formula  symmetry  case  method  remark  result
barium monosilicide  Cmcm  -  r²SCAN  -  average atomic basin volume of barium from Bader analysis 30.9 Å³; average atomic basin volume of silicon from Bader analysis 32.4 Å³
beta-zinc pyrophosphate  -  N dopant on an O site (N<sub>O</sub>), Wyckoff position 2c at (0, 0, 0.5)  r²SCAN with HSE06 band edges  -  (+1/0) defect level below the bottom of the conduction band 5.77 eV; (0/-1) defect level above the top of the valence band 1.83 eV; (0/-1) defect level below the bottom of the conduction band 4.10 eV
AgBiO2  P21/m  holes  r²SCAN + SOC  -  (PF/τ)_max (300 K) 18 ×10¹⁰ W/(m K² s); (PF/τ)_max (600 K) 44 ×10¹⁰ W/(m K² s); (PF/τ)_max (900 K) 60 ×10¹⁰ W/(m K² s)
Ca1 In2 Ni1  Cmcm  (001) face, film thickness 7.5 Å  AM05  doubtful: it includes the strain energy of another functional's geometry  γ<sub>surf</sub> 1.21 J m-2